According to r²SCAN, full-Heusler LiPd₂Ge has a ΔHf of -0.58 eV per atom.

According to r²SCAN, La2Ag2Au3 (space group Cmcm) has a mean Bader charge on lanthanum atoms of 1.65 e, a mean Bader charge on silver atoms of -0.23 e and a mean Bader charge on gold atoms of -0.95 e.

At the r²SCAN level, rhombohedral Sc₂Cu₂Zn₁₅ (space group R-3m) shows a single-crystal elastic constant C11 of 176 GPa, a single-crystal elastic constant C12 of 70.7 GPa, a single-crystal elastic constant C13 of 61.7 GPa, a single-crystal elastic constant C33 of 184 GPa, a single-crystal elastic constant C44 of 46.0 GPa and a single-crystal elastic constant C14 of -4.1 GPa.

According to r²SCAN, hexagonal Ti₄CuAlC₂ (space group P-6m2) has a ΔHf of -0.62 eV per atom.

At the r²SCAN level, rhombohedral Y₂AsSe (space group R-3m) shows a Vzz at the Y nucleus of 0.42 ×10²¹ V/m², an EFG asymmetry parameter η at the Y site of 0.00, a Vzz at the As nucleus of 1.15 ×10²¹ V/m², an EFG asymmetry parameter η at the As site of 0.00, a magnitude of the As quadrupole coupling constant of 8.63 MHz and a position of the highest-frequency peak in the arsenic NQR spectrum of 4.32 MHz.

At the r2SCAN-L level, tetragonal BaZn₃Ga (space group I4mm) shows a DOS within ~0.2 eV of EF of 0.567 states/eV per atom.

At the r²SCAN level, tetragonal indium metal (space group I4/mmm) shows a CIE L* of 96, a redness (a*) of 1, a CIELAB b* of -1 and a CIELAB chroma of 1.

At the PBEsol level, the tetragonal Rb₂TeCl₂Br₄(101) surface (space group I4/m) (6.1 Å film) shows a specific surface energy of 0.05 J m-2.

According to r2SCAN+rVV10, the rhombohedral KLaO₂(10-14)/monoclinic AlGa₃N₄(010) [wurtzite (11-20)] interface has an interfacial work of separation of 1.82 J m-2, a shortest distance across the interface of 1.84 Å and a dipole-induced potential shift at the interface of -3.58 eV.

At the r²SCAN level, cubic K₅Pb₂₄ (space group I-43m) shows a ΔHf of -0.16 eV per atom.

At the r²SCAN level, orthorhombic BaCuIn₄ (space group Cmcm) shows a single-crystal elastic constant C44 of 21.5 GPa, a single-crystal elastic constant C55 of 37.6 GPa and a single-crystal elastic constant C66 of 23.6 GPa.

According to r²SCAN, the (100) surface of double perovskite Ba2YSbO6 (space group Fm-3m) (ending in YSbO4 over O, from the bulk band edges) has an E_vac − E_CBM of 0.81 eV.

According to r²SCAN, MoCrNiRu (space group Pmmm) has a single-crystal elastic constant C44 of 170 GPa, a single-crystal elastic constant C55 of 164 GPa and a single-crystal elastic constant C66 of 178 GPa.

According to r²SCAN, Sr3Ag4Au2 (space group C2/m) has a Fermi-level density of states of 0.34 per eV per atom.

According to HSE06, RbCdSbCl6 (space group P312) (+1.2% biaxial strain in the (0001) plane) has a lattice strain perpendicular to the (0001) planes of -1.822 %.

According to r²SCAN, tetragonal Pd₄Se (space group P-42₁c) has a palladium phonon band centre of 118 1/cm and a selenium phonon band centre of 173 1/cm.